Computed values

FeSi-type osmium monosilicide (space group P2₁3, No. 198), temperature: 600, bands: hse06, carriers: holes, doping: 19 / AMSET without the carriers' screening of phonons (r2SCAN's bands fitted to HSE06's, without spin-orbit coupling) / S (AMSET, p = 10¹⁹ cm⁻³, T = 600 K) 491 uV/K / AMSET-calculated p-type power factor maximized over carrier concentration at 600 K 63.9 μW/(cm K²) / peak thermoelectric power factor (PF) for holes along the most favorable axis calculated with AMSET at 600 K 63.9 μW/(cm K²) / best-to-worst-axis S²σ ratio at 600 K from AMSET, at the hole concentration that maximises the best-axis S²σ 1.0 / figure of merit zT at 600 K and optimal hole doping, using an assumed value of κl 1.76